Compound	Symmetry	Method	Absorption cross section per unit volume of a small sphere in water from 400 to 700 nm [μm²/μm³]	Absorption cross section per unit volume of a small sphere in water from 700 to 1350 nm [μm²/μm³]
orthorhombic CaPdPtAl5	Imm2, No. 44	DFT-r2SCAN	16	4.9
Nb6PtGe	Pm-3	DFT-r2SCAN	11	2.8
tetragonal BaAg4Sb3	P4/mmm, No. 123	r2SCAN+rVV10	13	8.6
tetragonal Ba2PtAu3In4	P-4m2, No. 115	DFT-r2SCAN	27	4.6
In2SnSiP4	Fmm2	DFT-r2SCAN	8.4	2.5
Y2TiPt3Al4	P-4m2	DFT-r2SCAN	23	5.3
tetragonal CaMgAgGe2	I-4m2, No. 119	DFT-r2SCAN	13	10
tetragonal Ti2Ni2Rh	P4/mbm, No. 127	DFT-r2SCAN	9.1	4.3
hexagonal Sc3Pt2Au3	P-62m, No. 189	DFT-r2SCAN	19	6.3
tetragonal LaSc3Ag4	P4/mmm, No. 123	DFT-r2SCAN	26	7.8
UOs2	P63/mmc	DFT-r2SCAN	9.0	3.0
orthorhombic LaMgNiAl	Cmc2_1, No. 36	DFT-r2SCAN	14	4.9
tetragonal Mg2Rh5B2Sb	P4/mbm, No. 127	DFT-r2SCAN	14	5.3
cubic Mg4Co7Sb6	Im-3m, No. 229	DFT-r2SCAN	14	4.0
Sr2Pd4AuAs3	P-4m2	DFT-r2SCAN	27	8.8
Hf4Ge2CN	P-3m1	DFT-r2SCAN	14	6.2
tetragonal BaAu8Zn4	I4/mmm, No. 139	DFT-r2SCAN	23	2.6
rhombohedral ZnGaSn2	R3m, No. 160	DFT-r2SCAN	8.6	2.0
tetragonal VCrCo2	P4/mmm, No. 123	DFT-r2SCAN	8.5	4.0
trigonal BaCd2SbAs	P3m1, No. 156	r2SCAN+rVV10	7.5	1.1
monoclinic MgPdPt4	P2_1/m, No. 11	DFT-r2SCAN	16	3.0
monoclinic Ba3AuP	P2_1/m, No. 11	r2SCAN+rVV10	23	13
monoclinic La2Pd6Sb	C2/m, No. 12	DFT-r2SCAN	17	5.8
monoclinic Rh3IrPt4	C2/m, No. 12	DFT-r2SCAN	7.6	1.5